Calculated properties

When the (10-14) surface of AgRuO3 (space group R-3) (ending in O over O and RuO, from the bulk band edges) is calculated with r2SCAN, the CBM depth below vacuum is 5.2 eV.